Calculated properties

PbGeO3/LaAl0.5Sc0.5O3 grown on PbGeO3(001) / a dielectric-dependent hybrid+SOC (remark: this method failed a lab check: barrier for electrons) / conduction-band offset (LaAl0.5Sc0.5O3 minus PbGeO3): 4.058 eV
Zn0.9375Mg0.0625Te/MgS0.4375Te0.5625 grown on InP(001) / HSE06+SOC / conduction-band offset (MgS0.4375Te0.5625 minus Zn0.9375Mg0.0625Te): -0.182 eV / valence-band offset (Zn0.9375Mg0.0625Te minus MgS0.4375Te0.5625): 0.815 eV / theoretical E_g(Zn0.9375Mg0.0625Te): 2.009 eV / theoretical E_g(MgS0.4375Te0.5625): 2.641 eV
Zn0.125Mg0.875Se0.5625Te0.4375/Zn0.75Cd0.25Se0.1875Te0.8125 grown on GaSb(001) / HSE06+SOC / conduction-band offset (Zn0.75Cd0.25Se0.1875Te0.8125 minus Zn0.125Mg0.875Se0.5625Te0.4375): -0.250 eV / valence-band offset (Zn0.125Mg0.875Se0.5625Te0.4375 minus Zn0.75Cd0.25Se0.1875Te0.8125): -0.857 eV / theoretical E_g(Zn0.125Mg0.875Se0.5625Te0.4375): 2.730 eV / theoretical E_g(Zn0.75Cd0.25Se0.1875Te0.8125): 1.623 eV
Ge0.875Sn0.125/Si grown on Ge(110) / HSE06+SOC / conduction-band offset (Si minus Ge0.875Sn0.125): -0.255 eV / valence-band offset (Ge0.875Sn0.125 minus Si): 0.835 eV / theoretical E_g(Ge0.875Sn0.125): 0.266 eV / theoretical E_g(Si): 0.845 eV
KTa0.25Nb0.75O3/LaScO3 on KTa0.25Nb0.75O3(001) / a dielectric-dependent hybrid+SOC (remark: this method failed a lab check: barrier for electrons) / conduction-band offset (LaScO3 minus KTa0.25Nb0.75O3): 3.108 eV
In0.125Al0.875P/Al0.375Ga0.625As0.5625P0.4375 grown on GaP(001) / HSE06+SOC / conduction-band offset (Al0.375Ga0.625As0.5625P0.4375 minus In0.125Al0.875P): 0.351 eV / valence-band offset (In0.125Al0.875P minus Al0.375Ga0.625As0.5625P0.4375): -0.653 eV / theoretical E_g(In0.125Al0.875P): 2.093 eV / theoretical E_g(Al0.375Ga0.625As0.5625P0.4375): 1.791 eV
Al0.0625Ga0.9375As0.5Sb0.5/In0.4375Al0.5625As grown on InP(001) / HSE06+SOC / conduction-band offset (In0.4375Al0.5625As minus Al0.0625Ga0.9375As0.5Sb0.5): 0.0369 eV / valence-band offset (Al0.0625Ga0.9375As0.5Sb0.5 minus In0.4375Al0.5625As): 0.667 eV / theoretical E_g(Al0.0625Ga0.9375As0.5Sb0.5): 0.824 eV / theoretical E_g(In0.4375Al0.5625As): 1.53 eV
SrZr0.75Hf0.25O3/KNbO3 on SrZr0.75Hf0.25O3(001) / a dielectric-dependent hybrid+SOC (remark: this method failed a lab check: barrier for electrons) / conduction-band offset (KNbO3 minus SrZr0.75Hf0.25O3): -2.55 eV
Hg0.3125Cd0.6875Te/Cd0.1875Mg0.8125Te grown on MgTe(001) / HSE06+SOC / conduction-band offset (Cd0.1875Mg0.8125Te minus Hg0.3125Cd0.6875Te): 1.177 eV / valence-band offset (Hg0.3125Cd0.6875Te minus Cd0.1875Mg0.8125Te): 0.744 eV / theoretical E_g(Hg0.3125Cd0.6875Te): 0.683 eV / theoretical E_g(Cd0.1875Mg0.8125Te): 2.604 eV
Si0.03125Ge0.96875/Si0.25Ge0.75 grown on Si0.5Ge0.5(001) / HSE06+SOC / conduction-band offset (Si0.25Ge0.75 minus Si0.03125Ge0.96875): -0.0948 eV / valence-band offset (Si0.03125Ge0.96875 minus Si0.25Ge0.75): 0.224 eV / theoretical E_g(Si0.03125Ge0.96875): 0.719 eV / theoretical E_g(Si0.25Ge0.75): 0.848 eV
In0.6875Al0.3125As0.875Sb0.125/In0.1875Ga0.8125Sb grown on AlAs0.125Sb0.875(001) / HSE06+SOC / conduction-band offset (In0.1875Ga0.8125Sb minus In0.6875Al0.3125As0.875Sb0.125): 0.439 eV / valence-band offset (In0.6875Al0.3125As0.875Sb0.125 minus In0.1875Ga0.8125Sb): -0.609 eV / theoretical E_g(In0.6875Al0.3125As0.875Sb0.125): 0.600 eV / theoretical E_g(In0.1875Ga0.8125Sb): 0.430 eV
In0.0625Al0.9375As/In0.5625Ga0.4375As0.625P0.375 grown on In0.0625Al0.9375As(001) / HSE06+SOC / conduction-band offset (In0.5625Ga0.4375As0.625P0.375 minus In0.0625Al0.9375As): -0.439 eV / valence-band offset (In0.0625Al0.9375As minus In0.5625Ga0.4375As0.625P0.375): -0.464 eV / theoretical E_g(In0.0625Al0.9375As): 1.973 eV / theoretical E_g(In0.5625Ga0.4375As0.625P0.375): 1.071 eV
MgSe/InAs0.4375P0.5625 grown on InP(110) / HSE06+SOC (remark: this method failed a lab check: barrier for electrons) / conduction-band offset (InAs0.4375P0.5625 minus MgSe): -0.919 eV
In0.125Al0.875P/In0.625Ga0.375P grown on GaAs(001) / HSE06+SOC / conduction-band offset (In0.625Ga0.375P minus In0.125Al0.875P): 0.188 eV / valence-band offset (In0.125Al0.875P minus In0.625Ga0.375P): -0.392 eV / theoretical E_g(In0.125Al0.875P): 1.95 eV / theoretical E_g(In0.625Ga0.375P): 1.75 eV
β-Al0.25Ga1.75O3/β-AlGaO3 grown on β-Ga2O3(−201) / a dielectric-dependent hybrid+SOC / conduction-band offset (β-AlGaO3 minus β-Al0.25Ga1.75O3): 0.660 eV / theoretical E_g(β-Al0.25Ga1.75O3): 5.25 eV / theoretical E_g(β-AlGaO3): 6.05 eV
Si/Si0.125Ge0.875 grown on Si0.75Ge0.25(110) / HSE06+SOC / conduction-band offset (Si0.125Ge0.875 minus Si): 0.317 eV / valence-band offset (Si minus Si0.125Ge0.875): -0.821 eV / theoretical E_g(Si): 1.052 eV / theoretical E_g(Si0.125Ge0.875): 0.549 eV